DFT results

Task: estimate the an optimally tuned hybrid (PBE-based, with a spin-orbit correction) result for Cl1 F3 Sn2 in P2_13, #198.
Answer: calculated difference between the minimum direct gap and the fundamental gap with the optimally tuned hybrid functional 0.00 eV